Calculated properties

* NbRb2F6(10-10) (No. 164), RbF-terminated, with 2 F beneath: r2SCAN meta-GGA half the trace of the surface stress tensor (tensile positive) -0.1 N/m
* Zr2TiNi4Sb4 (Pm): r2SCAN meta-GGA density of states at the Fermi level with spin-orbit coupling 0.40 per eV per atom